[r²SCAN+U and HSE06] Lu₂Co(SO₄)₂(TeO₃)₂ (P1̄): electronic dielectric constant = 3.07, ionic permittivity = 5.13, optical index n = 1.75, birefringence δ = 0.115, reflectance in the transparent region below the gap = 0.075, electronic dipole polarizability = 29.0 Å³ per formula unit
[HSE06] AgCo(SeO₄)₂ (C2/m): electronic dielectric constant = 4.41, optical index n = 2.10, birefringence δ = 0.325, reflectance in the transparent region below the gap = 0.126, electronic dipole polarizability = 20.2 Å³ per formula unit
[r²SCAN+U and HSE06] BaFe₂(PO₄)₂ (P1): electronic dielectric constant = 3.13, ionic permittivity = 6.84, optical index n = 1.77, birefringence δ = 0.085, reflectance in the transparent region below the gap = 0.077, electronic dipole polarizability = 16.0 Å³ per formula unit
[HSE06] MgNiPt₂O₆ (Cmmm): electronic dielectric constant = 6.33, optical index n = 2.52, birefringence δ = 0.236, reflectance in the transparent region below the gap = 0.186, electronic dipole polarizability = 16.2 Å³ per formula unit
[HSE06] LiLa4NiO8 (Cmmm): electronic dielectric constant = 4.70, optical index n = 2.17, birefringence δ = 0.079, reflectance in the transparent region below the gap = 0.136, electronic dipole polarizability = 24.0 Å³ per formula unit
[r²SCAN and r²SCAN+rVV10] C₁₂H₆N₄O₂Zn (Pc): electronic dielectric constant = 3.32, ionic permittivity = 0.81, optical index n = 1.82, birefringence δ = 0.569, reflectance in the transparent region below the gap = 0.085, electronic dipole polarizability = 27.0 Å³ per formula unit
[r²SCAN and r²SCAN+rVV10] CsErCdTe₃ (Cmcm): electronic dielectric constant = 6.07, ionic permittivity = 5.64, optical index n = 2.46, birefringence δ = 0.415, reflectance in the transparent region below the gap = 0.179, electronic dipole polarizability = 32.8 Å³ per formula unit
[r²SCAN and HSE06] MgZn2IrO6 (R3): electronic dielectric constant = 6.85, ionic permittivity = 16.3, optical index n = 2.62, birefringence δ = 0.114, reflectance in the transparent region below the gap = 0.200, electronic dipole polarizability = 16.5 Å³ per formula unit
[HSE06] Zn₈TeSe₇ (F4̄3m): electronic dielectric constant = 6.24, optical index n = 2.50, birefringence δ = 0.000, reflectance in the transparent region below the gap = 0.183, electronic dipole polarizability = 57.0 Å³ per formula unit
[r2SCAN] LaVO₄ (I4₁/a): electronic dielectric constant = 4.49, ionic permittivity = 13.2, optical index n = 2.12, birefringence δ = 0.064, reflectance in the transparent region below the gap = 0.129, electronic dipole polarizability = 10.4 Å³ per formula unit
[HSE06] Sc₄N₂S₃ (C2/m): electronic dielectric constant = 6.36, optical index n = 2.52, birefringence δ = 0.088, reflectance in the transparent region below the gap = 0.187, electronic dipole polarizability = 24.0 Å³ per formula unit
[r²SCAN+D3] scheelite SrWO₄ (I4₁/a): electronic dielectric constant = 3.37